Computed values

[derived from the study of a defect (r2SCAN, against HSE06's band edges), and from the study of self-trapping (r2SCAN, with the carrier's self-interaction removed)] Y₃AlO₆ in #36: hole-to-proton replacement energy = -1.01 eV
[derived from the study of a defect (r2SCAN, against HSE06's band edges), and from the study of self-trapping (r2SCAN, with the carrier's self-interaction removed)] BaSb₂O₆ in #162: hole-to-proton replacement energy = -1.39 eV